First-principles data

We ran derived from DFT (r2SCAN) on Ba9Cu2Zn4O14 (C2/m) and found that its E$_{g}$ (r2SCAN starting point of G0W0) is 2.04 eV.